First-principles data

Q: What does LDA give for SnNiY(101̄0) [P6̄2m] (film thickness 6.2 Å)?
A: The E_vac − EF is 3.54 eV.

Q: What does Boltzmann transport at a constant relaxation time (r²SCAN's bands fitted to HSE06's, with spin-orbit coupling) give for Li3Ti5Co3Ni2Ge5 [I-4m2] (temperature: 600, bands: hse06, doping: 21)?
A: The thermoelectric power for 10²¹ holes/cm³ at 600 K assuming a constant relaxation time is 234 μV/K, the hole transport effective mass at 600 K and a carrier density of 10²¹ cm⁻³ is 2.79 m₀, the Nv*K* (p = 10²¹ cm⁻³, T = 600 K) is 3.5, the p-type PF_max (600 K, τ = 10 fs) is 55.3 μW/(cm K²), the doping-optimized p-type power factor along the most favorable axis at 600 K for a 10 fs scattering time is 70.4 μW/(cm K²) and the p-type PF_best/PF_worst at 600 K and the optimal doping for the best axis is 2.8.

Q: What does r2SCAN give for RuAg₂TlF₈ [P2/m]?
A: The Ru-site μ_spin magnitude (incl. SOC) is 1.42 Bohr magnetons.

Q: What does r²SCAN+rVV10 give for cubic Na(110) on cubic Co₂FeGa(100), coincidence cell 4?
A: The work of separation is 1.17 J/m^2, the shortest nearest-neighbor distance across the interface is 2.82 angstrom and the Φ(Na) − Φ(Co₂FeGa) is -1.26 eV.